With r²SCAN+rVV10, we obtain for TlLaI (R$\bar{3}$m, rhombohedral) a number of electrons in occupied 6s states per Tl atom of 1.2, an occupied Tl 6s band center relative to the valence band maximum of -6.69 eV, a number of electrons in occupied 6p states per Tl atom of 2.1, an occupied Tl 6p band center relative to the valence band maximum of -2.08 eV, a number of electrons in occupied 5d states per La atom of 1.9 and a number of electrons in occupied 4f states per La atom of 0.2.
With r2SCAN meta-GGA, we obtain for La4RuIn (F-43m) a number of electrons in occupied 5s states per In atom of 1.2, an occupied In 5s band centre relative to E$_F$ of -5.42 eV, a number of electrons in occupied 5p states per In atom of 2.1 and an occupied In 5p band centre relative to E$_F$ of -1.83 eV.
Calculations on La$_2$ZnAl$_7$ (P4mm, tetragonal) with r2SCAN meta-GGA yield a number of electrons in occupied 5d states per La atom of 2.3, an occupied La 5d band centre relative to E$_F$ of -2.53 eV, a number of electrons in occupied 4f states per La atom of 0.2, an occupied La 4f band centre relative to E$_F$ of -1.45 eV, a number of electrons in occupied 3d states per Zn atom of 9.9 and an occupied Zn 3d band centre relative to E$_F$ of -8.00 eV.
Calculations on Y2PdPt3Al4 (P-4m2) with r2SCAN meta-GGA yield a number of electrons in occupied 4d states per Y atom of 1.9, an occupied Y 4d band centre relative to E$_F$ of -2.56 eV, a number of electrons in occupied 4d states per Pd atom of 9.3, an occupied Pd 4d band centre relative to E$_F$ of -3.78 eV, a number of electrons in occupied 5d states per Pt atom of 9.0 and an occupied Pt 5d band centre relative to E$_F$ of -3.97 eV.
With r2SCAN meta-GGA, we obtain for Zr$_2$TiSn (P4/mmm, tetragonal) a number of electrons in occupied 4d states per Zr atom of 3.2, an occupied Zr 4d band centre relative to E$_F$ of -1.64 eV, a number of electrons in occupied 3d states per Ti atom of 2.8, an occupied Ti 3d band centre relative to E$_F$ of -1.21 eV, a number of electrons in occupied 5s states per Sn atom of 1.3 and an occupied Sn 5s band centre relative to E$_F$ of -8.19 eV.
With r2SCAN meta-GGA, we obtain for Lu$_3$CdN (Pm$\bar{3}$m, cubic) a number of electrons in occupied 2p states per N atom of 4.1 and an occupied N 2p band centre relative to E$_F$ of -4.22 eV.
Calculations on C$_{16}$H$_{14}$F$_2$N$_2$O$_2$ (P$\bar{1}$, triclinic) with r²SCAN+rVV10 yield a number of electrons in occupied 2p states per N atom of 3.8, an occupied N 2p band center relative to the valence band maximum of -5.96 eV, a number of electrons in occupied 2p states per F atom of 5.2 and an occupied F 2p band center relative to the valence band maximum of -5.77 eV.
Calculations on La$_3$AuC (C2/m, monoclinic) with r2SCAN meta-GGA yield a number of electrons in occupied 5d states per La atom of 2.1, a number of electrons in occupied 4f states per La atom of 0.2, an occupied La 4f band centre relative to E$_F$ of -1.67 eV, a number of electrons in occupied 5d states per Au atom of 9.5, an occupied Au 5d band centre relative to E$_F$ of -4.88 eV and a number of electrons in occupied 2p states per C atom of 3.1.
With r2SCAN meta-GGA, we obtain for CsRb$_2$Sn$_2$F$_7$ (C2/m, monoclinic) a number of electrons in occupied 5p states per Sn atom of 1.0, an occupied Sn 5p band center relative to the valence band maximum of -3.63 eV, a number of electrons in occupied 2p states per F atom of 5.7 and an occupied F 2p band center relative to the valence band maximum of -4.02 eV.
Calculations on Sc4Ir2PdGa (R-3m) with r2SCAN meta-GGA yield a number of electrons in occupied 4s states per Ga atom of 1.3, an occupied Ga 4s band centre relative to E$_F$ of -6.87 eV, a number of electrons in occupied 4p states per Ga atom of 2.6 and an occupied Ga 4p band centre relative to E$_F$ of -2.77 eV.
Calculations on NaCe(CO$_3$)$_2$ (Pmc2$_1$, orthorhombic) with r²SCAN+U yield a number of electrons in occupied 2p states per O atom of 4.7 and an occupied O 2p band center relative to the valence band maximum of -4.94 eV.
Calculations on SrAu$_4$Si$_2$ (Cmmm, orthorhombic) with r2SCAN meta-GGA yield a number of electrons in occupied 5d states per Au atom of 9.7, an occupied Au 5d band centre relative to E$_F$ of -4.98 eV, a number of electrons in occupied 3p states per Si atom of 3.3 and an occupied Si 3p band centre relative to E$_F$ of -3.98 eV.
With r2SCAN meta-GGA, we obtain for V4W3Rh (Pmmm) a number of electrons in occupied 3d states per V atom of 3.9, an occupied V 3d band centre relative to E$_F$ of -2.08 eV, a number of electrons in occupied 5d states per W atom of 5.1, an occupied W 5d band centre relative to E$_F$ of -2.49 eV, a number of electrons in occupied 4d states per Rh atom of 8.2 and an occupied Rh 4d band centre relative to E$_F$ of -3.73 eV.
With r2SCAN meta-GGA, we obtain for FeCr$_2$Te$_4$ (C2/m, monoclinic) a number of electrons in occupied 3d states per Fe atom of 6.6, an occupied Fe 3d band centre relative to E$_F$ of -3.40 eV, a number of electrons in occupied 3d states per Cr atom of 4.9, an occupied Cr 3d band centre relative to E$_F$ of -2.50 eV, a number of electrons in occupied 5s states per Te atom of 1.8 and an occupied Te 5s band centre relative to E$_F$ of -11.68 eV.
With r2SCAN meta-GGA, we obtain for Rb2Pa(BO3)2 (R-3m) a number of electrons in occupied 2p states per B atom of 1.0, an occupied B 2p band center relative to the valence band maximum of -7.46 eV, a number of electrons in occupied 2p states per O atom of 4.8 and an occupied O 2p band center relative to the valence band maximum of -5.86 eV.
With r2SCAN meta-GGA, we obtain for YNi2CuGa4 (R-3m) a number of electrons in occupied 4s states per Ga atom of 1.1, an occupied Ga 4s band centre relative to E$_F$ of -7.01 eV, a number of electrons in occupied 4p states per Ga atom of 2.4 and an occupied Ga 4p band centre relative to E$_F$ of -3.76 eV.